Calculated properties

| Formula | Space group | Method | Result |
|---|---|---|---|
| HgAs2 | C2/m, no. 12 | r2SCAN+rVV10 | mean Bader effective charge QB of Hg 0.07 e; mean Bader effective charge QB of As -0.03 e |
| NpIn2Cl6 | P4_2/mnm, no. 136 | r2SCAN+U | mean Bader effective charge QB of In 0.85 e; mean Bader effective charge QB of Np 2.35 e; mean Bader effective charge QB of Cl -0.68 e |